| compound | symmetry | functional | volume of the unit cell (Z = 2) [Å³] |
|---|---|---|---|
| BaMgAg | P4/nmm | PBEsol | 181.4 |
| Li₂UO₄ | Cmmm, orthorhombic | GAM | 191.4 |